Computed values

| formula | symmetry | functional | remark | formation energy per atom [eV atom⁻¹] |
|---|---|---|---|---|
| Ca2SeBr2 | P-3m1, No. 164 | r2SCAN | - | -2.32 |
| (C6H10O4N2)Cl2 | P-1, No. 2 | r²SCAN+rVV10 | - | -0.58 |
| Y2TiPt3Si4 | P-4m2 | r2SCAN | - | -1.10 |
| MgCdZn5O7 | R3m | SCAN+rVV10 | doubtful: it includes the strain energy of another functional's geometry | -1.76 |
| Mn3FeAl4 | P4/mmm | r2SCAN | - | -0.29 |
| NaLa2TlSe3S | P1, No. 1 | PBEsol | - | -1.57 |
| MnFeCd | Pnma, No. 62 | PBEsol | - | 0.43 |
| ScGaH4F2 | I4/mmm | HSE06 | doubtful: it includes the strain energy of another functional's geometry | -1.18 |